monoclinic HfRuI2Br4 (C2/m)
functional: HSE06+D3
mean I–neighbor distance (2 nearest neighbors): 2.763 angstrom
mean Br–neighbor distance (2 nearest neighbors): 2.569 angstrom